We ran r²SCAN on hexagonal YK3Si2O7 in P6_3/mmc (remark: has imaginary modes; without LO-TO splitting) and found that its top optical phonon is 1107 cm⁻¹.